First-principles data

We ran r2SCAN meta-GGA on CdCu₂GeSe₂S₂ in C2, monoclinic and found that its Fröhlich α (electrons) is 0.162, its polaron binding energy for electrons is 4.3 meV, its e⁻ polaron eff. mass is 0.090 m_0, its Fröhlich α (holes) is 0.428, its hole polaron stabilization energy is 11 meV and its mean polar LO phonon energy is 27 meV.
We ran r2SCAN+rVV10 on HgSr₂O₂At₂ in C2/m, monoclinic and found that its hole eff. mass (b direction) is 0.34 m_0, its effective hole mass along a direction 10° from the a axis is 1.3 m_0 and its hole effective mass at 10° from the c* axis is 2.3 m_0.
We ran HSE06 hybrid DFT on a substitutional barium impurity at the cesium site (Ba_{Cs}) in Cs₂ZrF₆ (cesium hexafluorozirconate) in P3̄m1, trigonal (remark: further charges may be stable) and found that its transition level ε(+/0) measured from the VBM is 8.38 eV and its transition level ε(+/0) measured down from the CBM is 0.84 eV.
When p-type conduction in Ca₂Ba₂P₂S in I4/mmm, tetragonal is calculated with HSE06 with spin–orbit coupling, the maximum power factor divided by relaxation time at 300 K is 11 ×10¹⁰ W/(m K² s) and the maximum power factor divided by relaxation time at 600 K is 22 ×10¹⁰ W/(m K² s).
Experiment gives SnO2 (P42/mnm) a band gap of 3.5 eV (approximate). We ran GW (G0W0@PBEsol) on rutile tin dioxide and found that its computed minimum direct band gap is 2.682 eV.
When CoAl(110) on Al-ended LiAlO2(101) (γ-LiAlO2 structure) is calculated with r2SCAN+rVV10 (remark: this method failed a lab check: a work of adhesion's change between two substrates), the interface separation energy is 1.64 J m-2, the work of adhesion (limited to the metal's work of cohesion) is 1.64 J m-2 and the contact angle is 113 degrees.
When TlRbO₂ in R3̄m, rhombohedral is calculated with r2SCAN shifted to the HSE06 gap, the RI (long-wavelength limit) is 2.13, the electronic part of the relative permittivity (εel) is 4.54, the 589 nm refractive index is 2.27, the Δn(λ → ∞) is 0.134, the optical birefringence at 589 nm is 0.147 and the E_onset (direct absorption, α = 1/μm) is 2.57 eV.
We ran r2SCAN meta-GGA on CrRh2Ni9 in P4/mmm and found that its magnetic moment per atom is 0.9 μ_B/atom.
When Ba2VO4 in P21/c is calculated with r2SCAN+DMFT on the frontier bands at 600 K, paramagnetic, the paramagnetic band gap from DMFT on the frontier bands is 2.34 eV and the long-lived μ_loc (DMFT, frontier bands) is 1 Bohr magnetons.
When TlKHgTe in F-43m is calculated with DFT (PBEsol), the effective mass of electrons is 0.28 m_0.
We ran optB88-vdW on ZrCu₂MgTe₄ in I4̄2m, tetragonal (remark: doubtful: it includes the strain energy of another functional's geometry) and found that its E_form is -0.5 eV per atom.
When Fe₂SrBa₃O₉ in P3̄m1, trigonal is calculated with HSE06 hybrid DFT, the computed E_gap is 2.3 eV.
When KPd2Pb2 in C2/m is calculated with r2SCAN meta-GGA, the mean interband contribution to Im ε between 800 and 2500 nm is 23.5, the spectrally averaged (700–1350 nm) volume-normalised absorption of a small nanosphere in water is 6.2 μm² per μm³ and the spectrally averaged (400–700 nm) volume-normalised absorption of a small nanosphere in water is 23.1 μm² per μm³.
We ran SCAN+rVV10 on Hf₃Te in Pm3̄n, cubic and found that its computed E_gap is 0.0 eV.
We ran r2SCAN meta-GGA on NaPr₂S₂O₈F₃ in C2/c, monoclinic and found that its rms vibrational amplitude of S in the a direction at 298 K is 0.078 angstrom, its S rms displacement from equilibrium along b, ⟨u_b²⟩^(1/2), at 298 K is 0.068 angstrom, its u_rms,∥c(S, 298 K) is 0.074 angstrom, its rms vibrational amplitude of O in the a direction at 298 K is 0.109 angstrom, its O rms displacement from equilibrium along b, ⟨u_b²⟩^(1/2), at 298 K is 0.102 angstrom and its u_rms,∥c(O, 298 K) is 0.104 angstrom.
When AlGa₂ScSb₄ in C2/m, monoclinic is calculated with MACE-MPA-0 (machine-learned potential), the volume per atom is 24 A^3/atom.
We ran r2SCAN with HSE06 band edges on a substitutional chlorine impurity at the oxygen site (Cl_{O}) in Li₃NbO₄ (lithium orthoniobate) in P2/c, monoclinic (4g (0.26, 0.14, 0.02), in the defect's most favourable growth limit) (remark: further charges may be stable) and found that its formation energy at the VBM for charge state 0 is 2.23 eV and its formation energy at the VBM for charge state -1 is 6.54 eV.
We ran r2SCAN+rVV10 on La₂GeBrCl in P3m1, trigonal and found that its layer exfoliation energy is 14.2 meV/Å^2, its exfoliation energy E_exf is 48 meV/atom, its vacuum level shift ΔE_vac across the layer is 0.32 eV and its layer thickness z_max − z_min from atomic coordinates is 6.76 angstrom.
We ran r2SCAN+rVV10 on InTeSe₃ in P2₁/m, monoclinic and found that its imaginary dielectric function ε2 (interband only) at 3 eV is 12 and its imaginary dielectric function ε2 (interband only) at 5 eV is 5.5.
When LiCaPb in P-6m2 is calculated with r2SCAN meta-GGA, the resistivity ρa at T = 300 K is 54 μΩ cm and the c-axis resistivity at 300 K is 52 μΩ cm.
When Pb₄Ni₃La₄ in R3, rhombohedral is calculated with r2SCAN meta-GGA, the number of electrons in occupied 5d states per La atom is 2.2, the EF-referenced center of mass of the occupied La 5d partial DOS is -1.98 eV, the number of electrons in occupied 4f states per La atom is 0.2, the EF-referenced center of mass of the occupied La 4f partial DOS is -1.53 eV, the number of electrons in occupied 3d states per Ni atom is 8.9 and the EF-referenced center of mass of the occupied Ni 3d partial DOS is -1.83 eV.
We ran HSE06 with spin–orbit coupling on the GaAs/Mg₀.₇₅Zn₀.₂₅S interface on a (110) GaAs substrate (remark: this method failed a lab check: barrier for electrons) and found that its conduction band offset ΔEc (positive if lower in GaAs) is 0.299 eV.
We ran MACE-MPA-0 (machine-learned potential) on TaNi2Si2 in I4/mmm (on the lattice of HfNi2Si2) (remark: without LO-TO splitting) and found that its highest Γ-point phonon frequency is 488 1/cm.
When Sc6MnTeSe in P-62m is calculated with DFT (PBEsol), the E_form is -0.7 eV per atom.